When CuAl2O4 (space group Cm) (at 300 K) is calculated with DFT (r2SCAN), the frequency below which heat is carried in 100 nm grains (50%) is 87 cm-1 and the frequency below which heat is carried in 100 nm grains (90%) is 307 cm-1.

When KSbO3 (space group Fd-3m) (at 300 K) is calculated with DFT (r2SCAN), the frequency below which heat is carried in 100 nm grains (50%) is 109 cm-1 and the frequency below which heat is carried in 100 nm grains (90%) is 395 cm-1.

We ran DFT (r2SCAN) on the praseodymium copper oxide Pr2Cu2O5 (space group Pbam) (T = 300 K) and found that its frequency below which heat is carried in 100 nm grains (50%) is 76 cm-1 and its frequency below which heat is carried in 100 nm grains (90%) is 306 cm-1.

When LiBaBi (space group P63/mmc) (at 300 K) is calculated with r2SCAN+rVV10, the frequency below which heat is carried in 100 nm grains (50%) is 49 cm-1 and the frequency below which heat is carried in 100 nm grains (90%) is 73 cm-1.

We ran DFT (r2SCAN) on CuY3SiS7 (space group P6_3) (T = 600 K) and found that its frequency below which heat is carried in 100 nm grains (50%) is 51 cm-1 and its frequency below which heat is carried in 100 nm grains (90%) is 129 cm-1.

When the barium beryllium phosphide Ba2BeP2 (space group Ibam) (T = 600 K) is calculated with r2SCAN+rVV10, the frequency below which heat is carried in 100 nm grains (50%) is 50 cm-1 and the frequency below which heat is carried in 100 nm grains (90%) is 172 cm-1.

When the barium titanium oxide Ba3Ti2O7 (space group Fmm2) (T = 300 K) is calculated with DFT (r2SCAN), the frequency below which heat is carried in 100 nm grains (50%) is 68 cm-1 and the frequency below which heat is carried in 100 nm grains (90%) is 318 cm-1.

When PrKSiS4 (space group P2_1) (T = 600 K) is calculated with r2SCAN+rVV10, the frequency below which heat is carried in 100 nm grains (50%) is 36 cm-1 and the frequency below which heat is carried in 100 nm grains (90%) is 213 cm-1.

When the lanthanum hafnium oxide La2HfO5 (space group Cmcm) (T = 600 K) is calculated with DFT (r2SCAN), the frequency below which heat is carried in 100 nm grains (50%) is 67 cm-1 and the frequency below which heat is carried in 100 nm grains (90%) is 239 cm-1.

We ran r2SCAN+rVV10 on cubic Ca3PCl3 (T = 600 K) and found that its frequency below which heat is carried in 100 nm grains (50%) is 118 cm-1 and its frequency below which heat is carried in 100 nm grains (90%) is 236 cm-1.

When the cadmium selenide CdSe (space group P6_3mc) (T = 300 K) is calculated with r2SCAN+rVV10, the frequency below which heat is carried in 100 nm grains (50%) is 38 cm-1 and the frequency below which heat is carried in 100 nm grains (90%) is 105 cm-1.

When the strontium calcium copper fluoride SrCa2CuF8 (space group P-1) (T = 300 K) is calculated with DFT (r2SCAN), the frequency below which heat is carried in 100 nm grains (50%) is 68 cm-1 and the frequency below which heat is carried in 100 nm grains (90%) is 263 cm-1.

We ran r2SCAN+rVV10 on InSn2Se4 (space group I-42d) (at 300 K) and found that its frequency below which heat is carried in 100 nm grains (50%) is 28 cm-1 and its frequency below which heat is carried in 100 nm grains (90%) is 89 cm-1.

We ran DFT (r2SCAN) on Ca2Mg(BO3)2 (space group C2/m) (at 600 K) and found that its frequency below which heat is carried in 100 nm grains (50%) is 122 cm-1 and its frequency below which heat is carried in 100 nm grains (90%) is 414 cm-1.

We ran DFT (r2SCAN) on the calcium selenide CaSe2 (space group I4/mcm) (T = 600 K) and found that its frequency below which heat is carried in 100 nm grains (50%) is 68 cm-1 and its frequency below which heat is carried in 100 nm grains (90%) is 133 cm-1.

We ran DFT (r2SCAN) on CuY2P2O (space group C2/m) (T = 300 K) and found that its frequency below which heat is carried in 100 nm grains (50%) is 66 cm-1 and its frequency below which heat is carried in 100 nm grains (90%) is 227 cm-1.

When the magnesium cadmium zinc oxide MgCdZn2O4 (space group I-42m) (T = 300 K) is calculated with DFT (r2SCAN), the frequency below which heat is carried in 100 nm grains (50%) is 70 cm-1 and the frequency below which heat is carried in 100 nm grains (90%) is 166 cm-1.

When Y6SeO12 (space group R-3) (T = 300 K) is calculated with DFT (r2SCAN), the frequency below which heat is carried in 100 nm grains (50%) is 84 cm-1 and the frequency below which heat is carried in 100 nm grains (90%) is 202 cm-1.

When KScS2 (space group R-3m) (at 600 K) is calculated with DFT (r2SCAN), the frequency below which heat is carried in 100 nm grains (50%) is 106 cm-1 and the frequency below which heat is carried in 100 nm grains (90%) is 245 cm-1.

When MoOF3 (space group Cm) (T = 300 K) is calculated with r2SCAN+U+rVV10, the frequency below which heat is carried in 100 nm grains (50%) is 89 cm-1 and the frequency below which heat is carried in 100 nm grains (90%) is 241 cm-1.

We ran DFT (r2SCAN) on the copper iron indium selenide Cu2FeInSe4 (space group I-42m) (T = 300 K) and found that its frequency below which heat is carried in 100 nm grains (50%) is 41 cm-1 and its frequency below which heat is carried in 100 nm grains (90%) is 95 cm-1.

We ran r2SCAN+rVV10 on sulvanite-type VCu3Te4 (T = 300 K) and found that its frequency below which heat is carried in 100 nm grains (50%) is 43 cm-1 and its frequency below which heat is carried in 100 nm grains (90%) is 92 cm-1.

When SrTeS3 (space group Pna2_1) (T = 300 K) is calculated with r2SCAN+rVV10, the frequency below which heat is carried in 100 nm grains (50%) is 35 cm-1 and the frequency below which heat is carried in 100 nm grains (90%) is 232 cm-1.

We ran DFT (r2SCAN) on the silver scandium hafnium sulfide AgScHfS4 (space group Imma) (T = 300 K) and found that its frequency below which heat is carried in 100 nm grains (50%) is 42 cm-1 and its frequency below which heat is carried in 100 nm grains (90%) is 196 cm-1.